formula, symmetry, method, total-energy difference E − E_P21 [meV/atom]
AsOF, Pnma, SevenNet-0+D3(BJ) (machine-learned potential), 29.12